Simulation summary

At the DFT (r2SCAN) level, NiErGe (space group Pnma) shows a unit cell volume of 204.8 Å³, a number of atoms in the cell of 12 and a volume per atom of 17.07 Å³.

According to DFT (r2SCAN), tetragonal iron hemiboride has a unit cell volume (12 atoms) of 109.8 Å³ and a volume per atom of 9.150 Å³.